First-principles data

| crystal | space group | method | result |
|---|---|---|---|
| MoNa₃O₃F₃ | R3, #146 | DFT-PBEsol | volume of the unit cell (hexagonal axes) 398.8 Å³; number of formula units Z 3 |
| BeAl2S4 | Fd-3m | DFT (r2SCAN) | volume of the unit cell 921.2 Å³; number of atoms in the cell 56; volume per atom 16.45 Å³ |
| Sr₂TeSe₂ | I4/mmm, #139 | rMS-RPBEl | volume of the unit cell (Z = 2) 324.2 Å³; volume per atom 32.42 Å³ |
| ScIn3O6 | C2 | DFT (r2SCAN) | volume of the unit cell 2050 Å³; number of atoms in the cell 160 |
| radium manganese iridium oxide Ra₃Mn₂IrO₉ | R3̄m, #166 | r2SCAN+U | volume of the unit cell (hexagonal axes, 45 atoms) 648.9 Å³; volume per atom 14.42 Å³ |
| Sc₆La₂SbAs₇ | Imm2, #44 | DFT (r2SCAN) | volume of the unit cell 753.5 Å³; number of formula units Z 2 |
| Nb-Ni-Sn compound Nb₂Ni₂Sn | Cmmm, #65 | DFT (r2SCAN) | volume of the unit cell (Z = 2) 154.7 Å³ |
| AuAgCaSiTe₃Se | P1, #1 | hybrid DFT (HSE06) | volume of the unit cell (8 atoms) 245.9 Å³; volume per atom 30.73 Å³ |
| vanadium tantalum oxide VTaO₄ | Pmma, #51 | DFT-PBEsol | volume of the unit cell (12 atoms) 213.4 Å³ |
| HfV6In6 | Cmmm | DFT-PBE | volume of the unit cell (26 atoms) 484.6 Å³; volume per atom 18.64 Å³ |
| CdY₂P₂Br₂ | R3m, #160 | DFT (r2SCAN) | volume of the unit cell (hexagonal axes, 42 atoms) 1236 Å³ |
| Ca3GeS4 | Pmm2 | DFT (r2SCAN) | volume of the unit cell (Z = 1) 181.3 Å³; volume per atom 22.66 Å³ |
| hafnium tantalum titanium oxide Hf₂TaTiO₈ | C222, #21 | DFT-PBEsol | volume of the unit cell (Z = 2) 313.2 Å³; volume per atom 13.05 Å³ |
| B19 VPt | Pmma | DFT (r2SCAN) | volume of the unit cell 56.20 Å³; number of formula units Z 2 |
| MgCuF3 | Pm-3m | PET-MAD-S 1.6 (machine-learned potential) | volume of the unit cell 56.73 Å³; number of atoms in the cell 5 |
| Pd-Au-In compound Pd₅AuIn₂ | I4/mmm, #139 | DFT (r2SCAN) | volume of the unit cell 261.1 Å³; number of atoms in the cell 16 |
| vacancy-ordered double perovskite Cs2PdBr6 | Fm-3m | r2SCAN+rVV10 | volume of the unit cell (Z = 4) 1183 Å³ |
| indium gallium nitride In₆GaN₇ | R3, #146 | DFT-PBEsol | volume of the unit cell (hexagonal axes) 623.7 Å³; number of formula units Z 3 |
| Ga₄SbAs₃ | P4̄3m, #215 | GFN1-xTB (tight binding) | volume of the unit cell 202.5 Å³; number of formula units Z 1; volume per atom 25.32 Å³ |
| thallium nickel cobalt chloride Tl₂NiCoCl₆ | P2₁/m, #11 | r2SCAN+U+rVV10 | volume of the unit cell 463.6 Å³; number of atoms in the cell 20 |
| Ra-Au compound RaAu | Cmcm, #63 | DFT (r2SCAN) | volume of the unit cell (8 atoms) 291.0 Å³ |
| beryllium zinc sulfide BeZnS₂ | Pmc2₁, #26 | PET-MAD-S 1.6 (machine-learned potential) | volume of the unit cell (Z = 2) 135.4 Å³; volume per atom 16.92 Å³ |
| Sn₂SeTe | C2/m, #12 | rev-vdW-DF2 | volume of the unit cell 469.7 Å³; number of formula units Z 4 |
| Sc4Ag2CuAl | R-3m | SevenNet-0 (machine-learned potential) | volume of the unit cell (hexagonal axes, 24 atoms) 465.8 Å³ |
| SnLu₄N₂S | P6̄m2, #187 | DFT-PBEsol | volume of the unit cell (Z = 1) 137.4 Å³ |
| SnAu₂BaS₂Se₂ | C2, #5 | B1WC | volume of the unit cell (16 atoms) 429.5 Å³ |
| MgZnPt2O6 | R3 | MACE-MPA-0+D3(BJ) (machine-learned potential) | volume of the unit cell (hexagonal axes) 321.2 Å³; number of atoms in the cell 30; volume per atom 10.71 Å³ |
| yttrium tantalum selenide YTaSe₄ | P2/c, #13 | DFT (LDA) | volume of the unit cell (12 atoms) 282.5 Å³ |
| sodium vanadium sulfide NaVS₂ | P3̄m1, #164 | AM05 | volume of the unit cell (4 atoms) 70.81 Å³ |
| C₁₈H₁₂N₂S₂ | P1̄, #2 | HSE06+D3(BJ) | volume of the unit cell (Z = 1) 355.7 Å³; volume per atom 10.46 Å³ |
| gallium aluminum phosphide Ga₂AlP₃ | P6₃mc, #186 | PBE+D3(BJ) | volume of the unit cell 244.1 Å³; number of formula units Z 2; volume per atom 20.34 Å³ |
| TiZr₄C₂N₃ | I4/mmm, #139 | DFT-PBEsol | volume of the unit cell (20 atoms) 235.0 Å³; volume per atom 11.75 Å³ |